[HSE06] double perovskite Ba2ScNbO6 [Fm-3m], (100) surface, ending in Ba2O2 over ScNbO4, from the bulk band edges: surface ionisation energy = 4.52 eV
[EAM (force field)] NiAgCuAl [Pmmm], +1% biaxial strain in the (001) plane (remark: doubtful: it relaxed to a cell whose proportions differ from the given one's by over 8%): volume per atom = 14.7 Å³/atom
[PBEsol] tetragonal Cu4KS3 [P4/mmm, No. 123], +2% biaxial strain parallel to (001), zero out-of-plane strain: density of states within about 0.2 eV of the Fermi energy = 0.502 states/eV per atom, strain energy per atom = 4.843 meV atom⁻¹, average in-plane stress (tensile positive) = 2.137 GPa
[r²SCAN with HSE06 band edges] diamond-cubic germanium, substitutional iron atom (Fe_{Ge}) (remark: further charges may be stable): E(0/−1) - E_VBM = 0.23 eV, E_CBM - E(0/−1) = 0.53 eV, E(−1/−2) - E_VBM = 0.67 eV, E_CBM - E(−1/−2) = 0.10 eV [lab value: Ge (Fd-3m): defect level above the valence band = 0.35 eV (for Fe, acceptor), defect level below the conduction band = 0.27 eV (for Fe, acceptor), defect level above the valence band = 0.34 eV (for Fe, double acceptor, first ionization), defect level below the conduction band = 0.27 eV (for Fe, second level of double acceptor)]
[WC] orthorhombic AsNiSb(100) surface [Pmn21, No. 31], 9.3 Å thick layer: density of states within about 0.2 eV of the Fermi energy = 0.476 states/eV per atom
[r²SCAN+DMFT at 600 K with a fixed double counting] monoclinic AgMo6Te6 [C2/m, No. 12]: magnetic-ion contribution to the states at the poorer edge of the DMFT gap (0 if there is no gap or a wide band sets it) = 0.00 %
[HSE06+SOC] Hg0.0625Zn0.75Cd0.1875Se/Zn0.8125Cd0.1875S0.5625Se0.4375 heterojunction, pseudomorphic on GaAs(001): conduction band step from Hg0.0625Zn0.75Cd0.1875Se to Zn0.8125Cd0.1875S0.5625Se0.4375 = 0.247 eV, valence band step from Zn0.8125Cd0.1875S0.5625Se0.4375 to Hg0.0625Zn0.75Cd0.1875Se = 0.387 eV, calculated band gap of Hg0.0625Zn0.75Cd0.1875Se = 1.826 eV, calculated band gap of Zn0.8125Cd0.1875S0.5625Se0.4375 = 2.460 eV
[r2SCAN] melt-quenched amorphous TiTaAlZrOx (Ti:Ta:Al:Zr = 62:26:6:6) (remark: a learned potential made the glass): static dielectric constant = 23.390